Simulation summary

monoclinic GdGaGe₂O₇ (P2₁/c)
functional: r²SCAN
field gradient Vzz (Gd): 6.20 ×10²¹ V/m²
field gradient's asymmetry (Gd): 0.44
quadrupole coupling size (Gd): 190 MHz
highest NQR line (Gd): 98.2 MHz
field gradient Vzz (Ga): 5.03 ×10²¹ V/m²
field gradient's asymmetry (Ga): 0.93